Simulation summary

compound & symmetry & theory & result \\
\hline
Ba$_2$LuAuO$_6$ & Fm-3m, #225 & r2SCAN meta-GGA & electron density of states mass 1.8 m_e; effective density of conduction states at 300 K 6.2e+19 per cm³; distance to the next conduction band 0.07 eV; hole mass 4.8 m_e; hole density of states mass 20 m_e; effective density of valence states at 300 K 2.3e+21 per cm³ \\
KO$_2$ & C2/c, #15 & r2SCAN meta-GGA & electron density of states mass 28 m_e; effective density of conduction states at 300 K 3.8e+21 per cm³; distance to the next conduction band of its spin 0.00 eV; hole mass 34 m_e; hole density of states mass 28 m_e; effective density of valence states at 300 K 3.8e+21 per cm³ \\
K$_2$SrBr$_2$Cl$_2$ & C2/m, #12 & r2SCAN+rVV10 & electron density of states mass 0.40 m_e; effective density of conduction states at 300 K 6.2e+18 per cm³; distance to the next conduction band 0.63 eV; hole mass 2.7 m_e; hole density of states mass 4.8 m_e; effective density of valence states at 300 K 2.6e+20 per cm³ \\
CsMnSbCl$_6$ & P312, #149 & r2SCAN+U+rVV10 & electron density of states mass 2.1 m_e; effective density of conduction states at 300 K 7.9e+19 per cm³; distance to the next conduction band of its spin 0.15 eV; distance to the conduction bottom of the other spin 0.02 eV; hole mass 33 m_e; hole density of states mass 17 m_e \\
BaZnGeSe$_4$ & Ama2, #40 & r2SCAN+rVV10 & electron density of states mass 0.42 m_e; effective density of conduction states at 300 K 6.8e+18 per cm³; distance to the next conduction band 0.86 eV; hole mass 1.1 m_e; hole density of states mass 2.4 m_e; effective density of valence states at 300 K 9.6e+19 per cm³ \\
Cs$_3$TlZn$_2$Br$_8$ & P-3m1, #164 & r2SCAN+rVV10 & electron density of states mass 0.77 m_e; effective density of conduction states at 300 K 1.7e+19 per cm³; distance to the next conduction band 0.67 eV; hole mass 2.9 m_e; hole density of states mass 4.6 m_e; effective density of valence states at 300 K 2.4e+20 per cm³ \\
Ba$_2$CrHO$_3$ & Immm, #71 & r2SCAN meta-GGA & electron density of states mass 3.9 m_e; effective density of conduction states at 300 K 1.9e+20 per cm³; distance to the next conduction band of its spin 1.63 eV; hole mass 4.5 m_e; hole density of states mass 4.0 m_e; effective density of valence states at 300 K 2e+20 per cm³ \\
C$_{12}$H$_{21}$ClN$_2$O & P-1, #2 & r2SCAN+rVV10 & electron density of states mass 9.9 m_e; effective density of conduction states at 300 K 7.8e+20 per cm³; distance to the next conduction band 0.03 eV; hole mass 30 m_e; hole density of states mass 16 m_e; effective density of valence states at 300 K 1.5e+21 per cm³ \\